formula  case  theory  remark  result
amorphous Ta2O5  Y on Ta's site, mean over sites, Fermi level at the valence band's top, against hcp Y and bcc Ta  r²SCAN  the same calculation in HSE06 failed its lab check; a learned potential made the glass  formation energy (charge 0) 2.22 eV; formation energy (charge -1) 3.68 eV; formation energy (charge -2) 4.28 eV
amorphous HfAl2O5  interstitial Cl, mean over sites, Fermi level at the valence band's top, against Cl2 molecules  HSE06  this method failed its lab check; a learned potential made the glass  formation energy (charge +1) 0.00 eV; formation energy (charge 0) 1.80 eV; formation energy (charge -1) 3.16 eV
amorphous SiO2  Tl on Si's site, mean over sites, Fermi level at the valence band's top, against hcp Tl and Si  r²SCAN  the same calculation in HSE06 failed its lab check; a learned potential made the glass  formation energy (charge 0) 9.63 eV; formation energy (charge -1) 10.94 eV; formation energy (charge -2) 16.35 eV
a-Si2N2O  Cl incorporated on the N site, avg. over sites, E_F = 0 at the VBM, Cl2 and N2 molecule references  HSE06  this method failed its lab check in oxides; a learned potential made the glass; a lower structure may be missing  formation energy (charge +2) -0.33 eV; formation energy (charge 0) 3.56 eV; formation energy (charge -1) 7.20 eV
a-Y2O3  O vacancy, site-averaged, E_F − E_VBM = 0, O2 molecules as the reservoir  r²SCAN  the same calculation in HSE06 failed its lab check; a learned potential made the glass  formation energy (charge +2) -0.15 eV; formation energy (charge +1) 3.04 eV; formation energy (charge -1) 10.51 eV; formation energy (charge -2) 14.65 eV
a-ZrSiO4  B interstitial, E_F pinned at the VBM, B reservoir: α-rhombohedral boron, site-averaged  r²SCAN  the same calculation in HSE06 failed its lab check; a learned potential made the glass  formation energy (charge +3) -7.36 eV; formation energy (charge +2) -4.08 eV; formation energy (charge +1) -1.13 eV
amorphous Si4O5N2  interstitial C, mean over sites, Fermi level at the valence band's top, against graphite  r²SCAN  the same calculation in HSE06 failed its lab check in oxides; a learned potential made the glass  formation energy (charge +2) 1.82 eV; formation energy (charge +1) 2.53 eV; formation energy (charge 0) 3.22 eV; formation energy (charge -1) 6.25 eV; formation energy (charge -2) 10.25 eV
KBr  neutral Br vacancy, rock-salt, charge 0, unpaired electrons: 1  CCSD(T) embedded in RPA+  this method missed its lab check  formation energy (against half a free Br2 molecule) 4.74 eV
a-TiO2  Ga incorporated on the Ti site, mean over sites, Fermi level at the valence band's top, against α-Ga and ω-Ti  r²SCAN  the same calculation in HSE06 failed its lab check; a learned potential made the glass  formation energy (charge 0) 5.80 eV; formation energy (charge -1) 6.29 eV; formation energy (charge -2) 9.21 eV; formation energy (charge -3) 12.29 eV
a-Zr2Al2O7  Cl incorporated on the O site, avg. over sites, E_F = 0 at the VBM, Cl2 and O2 molecule references  HSE06  this method failed its lab check; a learned potential made the glass; the carrier often lies away from the defect  formation energy (charge 0) 4.44 eV; formation energy (charge -1) 8.86 eV
a-HfSiO4  As incorporated on the Hf site, averaged over sites, E_F = E_VBM, chemical potentials from black As and hcp Hf metal  r²SCAN  the same calculation in HSE06 failed its lab check; a learned potential made the glass  formation energy (charge +1) 6.59 eV; formation energy (charge 0) 8.44 eV; formation energy (charge -1) 9.51 eV